Simulation summary

r2SCAN+rVV10 with HSE06 band edges predicts that the Pd(110)–1L WSe2 interface (remark: this method failed a lab check: a barrier's change between two contacts, against spectra) has an electron barrier of 1.06 eV and a hole barrier of 0.687 eV.